Simulation summary

trigonal La2O3(0001) on body-centered cubic Nb(111) | r2SCAN+rVV10 (remark: an idealized interface; this method failed its lab check) | high-frequency (clamped-ion) inverse interface capacitance: -2.1 m²/F | ΔEOT (frozen ions): -0.7 Å